Computed values

When orthorhombic Ba3Cu2Al9 [#71] is calculated with DFT (r2SCAN), the field gradient Vzz (Cu) is 0.32 ×10²¹ V/m², the field gradient's asymmetry (Cu) is 0.71, the quadrupole coupling size (Cu) is 1.73 MHz and the highest NQR line (Cu) is 0.932 MHz.
We ran DFT (r2SCAN) on monoclinic Y5SeS5 [#12] and found that its field gradient Vzz (Se) is 1.34 ×10²¹ V/m² and its field gradient's asymmetry (Se) is 0.28.
We ran DFT (r2SCAN) on tetragonal Cs2TlBiO4 [#82] and found that its field gradient Vzz (O) is 9.51 ×10²¹ V/m², its field gradient's asymmetry (O) is 0.19, its quadrupole coupling size (O) is 5.89 MHz and its highest NQR line (O) is 1.75 MHz.
We ran DFT (r2SCAN) on monoclinic CuPt2S4 [#10] and found that its field gradient Vzz (Cu) is -1.63 ×10²¹ V/m², its field gradient's asymmetry (Cu) is 0.88, its quadrupole coupling size (Cu) is 8.69 MHz and its highest NQR line (Cu) is 4.88 MHz.